DFT results

HSE06 + SOC run on Bi2Se2S (R-3m) finished: thermoelectric power of the undoped crystal at 300 K = -92 μV/K, thermoelectric power of the undoped crystal at 600 K = -75 μV/K, thermoelectric power of the undoped crystal at 900 K = -57 μV/K